DFT results

Ca2AuP (space group R-3m) | r²SCAN+rVV10 | electron effective mass for density of states calculations: 0.54 m_e | conduction-band effective DOS at room temperature: 1e+19 per cm³ | energy distance from the lowest conduction band to the next: 1.30 eV | hole effective mass m_h*: 2.3 m_e | density-of-states mass m_d* for holes: 4.0 m_e | 300 K effective density of valence-band states N_V: 2e+20 per cm³
InSbS (space group C2/m), electrons | r²SCAN + spin-orbit coupling | Seebeck coefficient α for a doping density of 1e+18/cm³ at 900 K: -532 μV K⁻¹ | Seebeck coefficient α for a doping density of 1e+19/cm³ at 900 K: -340 μV K⁻¹ | Seebeck coefficient α for a doping density of 1e+20/cm³ at 900 K: -181 μV K⁻¹ | Seebeck coefficient α for a doping density of 1e+21/cm³ at 900 K: -103 μV K⁻¹
Ti₁₀Ta₅C₁₂ (space group P31m) | r²SCAN, intrinsic part, bands filled at 300 K | spin Hall conductivity (r2SCAN): -605 ħ/e S/cm
stannite CuZn₂GaSe₄, Ga_Zn center, at the chemical potential limit most favorable to the defect | r²SCAN with HSE06 band edges | formation energy (E_F = E_g/2): 0.23 eV
Dy₂MgS₄ (space group Cmc2₁) | DFT-r2SCAN | cell volume per atom: 22 Å³/atom
CaYAsSe (space group R3m) | r²SCAN+rVV10 and r²SCAN | maximum longitudinal piezoelectric stress coefficient: 0.15 C/m² | maximum longitudinal piezoelectric strain coefficient: 1.3 pC/N | largest shear component of the piezoelectric strain tensor: 2.6 pC/N | magnitude of the hydrostatic piezoelectric strain constant: 0.2 pC/N | maximum longitudinal piezoelectric voltage coefficient g_33*: 7.9 mV m/N | maximum k_t²: 0.1 %
Ag₃Al₅ (space group Amm2) | DFT-PBEsol | ρ(300 K): 10 μΩ cm
dolomite-type BaSn(BO₃)₂ | DFT-r2SCAN | modulus of elasticity in shear: 43.0 GPa | Young's modulus: 114 GPa | Poisson ratio: 0.32 | mass density: 4.80 g/cc | hydrostatic bulk modulus: 97.7 GPa | A_U: 2.5
ScMg₄Pt₅ (space group P4/mmm) | DFT-r2SCAN | cell volume per atom: 16 Å³/atom
CrMnAs (space group F4̄3m) | DFT-r2SCAN | minimum Cr–Mn interatomic distance: 2.52 Å | minimum Mn–As interatomic distance: 2.52 Å
Tl5UTe4 (space group C2/m) | r²SCAN+rVV10 | PDOS(E_F) of thallium 6s orbitals per eV per atom of Tl: 0.010 | PDOS(E_F) of thallium 6p orbitals per eV per atom of Tl: 0.15 | PDOS(E_F) of uranium 6d orbitals per eV per atom of U: 0.080 | PDOS(E_F) of uranium 5f orbitals per eV per atom of U: 0.64 | PDOS(E_F) of tellurium 5s orbitals per eV per atom of Te: 0.017 | PDOS(E_F) of tellurium 5p orbitals per eV per atom of Te: 0.056
GaAl(PO4)2 (space group C2) | DFT-r2SCAN | elastic stiffness C11: 40.7 GPa | elastic stiffness C12: 9.4 GPa | elastic stiffness C13: 1.1 GPa | elastic stiffness C22: 39.1 GPa | elastic stiffness C23: 0.8 GPa | elastic stiffness C33: 37.5 GPa
ordered Sc₃GeSe₀.₅S₁.₅ (space group C2/m) | DFT-r2SCAN (remark: metallic, and in good metals electrons carry most of the heat) | ratio of bulk modulus to shear modulus: 1.47 | speed of longitudinal sound waves: 6.36 km/s | shear wave velocity: 3.80 km/s | average speed of sound: 4.20 km/s | Debye temperature: 466 K | minimum lattice contribution to the thermal conductivity: 1.1 W m-1 K-1
berthierite (FeSb₂S₄) | r²SCAN shifted to the HSE06 gap | computed absorption threshold measured from the band-gap energy: 0.09 eV | direct optical absorption onset E_onset at 10 μm⁻¹: 2.60 eV | direct-transition absorption coefficient α(589 nm): 3.0 per μm | ideal solar cell efficiency for a 0.5 μm thick absorber with direct absorption only: 24.1 %
Rh₅CuAl₄ (space group P4/mmm) | DFT-r2SCAN | mean Rh Bader volume: 20.1 Å3 | mean Cu Bader volume: 10.7 Å3 | mean Al Bader volume: 4.9 Å3
3C-SiC, B_Si-V_C complex | DFT-HSE06 | pairing energy (energy released on pairing) for Fermi energy at the valence band edge: 1.94 eV | pairing energy (energy released on pairing) for Fermi energy at mid-gap: 2.34 eV | pairing energy (energy released on pairing) for Fermi energy at the conduction band edge: 1.46 eV | pairing energy (energy released on pairing) for neutral defects: 3.29 eV
In₄Sn₃O₁₂ (011̄)/B₆P (101̄1) junction | r²SCAN+rVV10 | shortest distance across the interface: 1.40 Å | interface dipole potential: -0.797 eV
ZrPd₂In (space group P4/mmm) | MACE-MPA-0 (machine-learned potential) | G_VRH: 17.46 GPa | E_Hill: 48.71 GPa | elastic stiffness coefficient c11: 104.8 GPa | elastic stiffness coefficient c12: 101.8 GPa | elastic stiffness coefficient c13: 58.39 GPa | elastic stiffness coefficient c33: 80.92 GPa
Ti₄NbMoNi₂ (space group P4/mmm) | PBEsol+DMFT | highest long-lived on-site d-electron moment in the paramagnetic (PM) phase: 0.143 μB | largest instantaneous d-shell moment m_inst: 1.761 μB | quasi-particle mass in units of the bare band mass: 1.198
Rb₂USnS₄ (space group P2/m) | r²SCAN+rVV10 | convex hull distance ΔE_hull: 3 meV per atom | cohesion energy: 4.34 eV per atom | mass density: 4.80 g/cc | spin-orbit-corrected formation energy per atom: -1.399 eV per atom
SrAg₂Te₂ (space group P3̄m1) | r²SCAN and r²SCAN+rVV10 | highest polar LO phonon frequency: 162 cm^-1
Sc₈CSe₄S₃ (space group R3̄m) | DFT-r2SCAN | volume-normalized absorption cross section of a small nanosphere in water (400–700 nm): 23 μm²/μm³ | volume-normalized absorption cross section of a small nanosphere in water (700–1350 nm): 12 μm²/μm³
film of ZrSi₂ (021) on BaMgF₄ (010) | r²SCAN+rVV10 with HSE06 band edges (remark: this method failed a lab check: a barrier's change between two metals on one substrate) | Schottky barrier Φ_n: 3.66 eV | Schottky barrier Φ_p: 5.81 eV
Rh3Al5 (space group Cmm2) | revTPSS | density of electronic states g(E) within roughly 0.2 eV on either side of the Fermi level: 0.411 states/eV per atom
Pt (111)/AlN (112̄0) junction | r²SCAN+rVV10 (remark: this method failed a lab check: work of separation) | W_sep: 2.93 J/m^2
Zr₂N (space group P4₂/mnm) | DFT-r2SCAN | computed band gap: 0.0 eV
Y-124 (Ba₂YCu₄O₈) | r²SCAN+D3 | elastic stiffness coefficient c33: 203 GPa | elastic stiffness coefficient c44: 18.6 GPa | elastic stiffness coefficient c66: 61.3 GPa
monoclinic LaTaO₄ (space group P2₁/c), F_O center, Wyckoff position 4e at (0.16, -0.01, 0.14) | DFT-HSE06 (remark: further charges may be stable) | donor level (+/0) above E_v: 5.03 eV | donor level (+/0) below E_c: 0.00 eV
CsTl2AgCl4 (space group Cmcm) | r²SCAN+rVV10 | main component V_zz of the EFG tensor at Cs: -1.23 ×10²¹ V/m² | η_Q(Cs): 0.67 | magnitude of e²qQ/h at the Cs site: 0.102 MHz | highest-frequency Cs NQR line: 0.021 MHz | main component V_zz of the EFG tensor at Tl: 1.38 ×10²¹ V/m² | η_Q(Tl): 0.88
zincite (ZnO), Cl_O-Li_Zn complex | DFT-HSE06 (remark: shallow levels aren't counted) | q (only stable state): 0 e
Li3CaV3O3H9F23 (space group P3) | DFT-HSE06 | computed E_g^dir: 5.77 eV | mass density: 1.73 g/cc | E_hull (compound itself excluded from the hull): 11 meV per atom
LiAlP₂S₆ (space group C2/c), for T = 600 K | r²SCAN+rVV10 | κ_L along a: 2.7 W m-1 K-1 | b-axis lattice thermal conductivity: 2.9 W m-1 K-1 | κ_L,c: 0.74 W m-1 K-1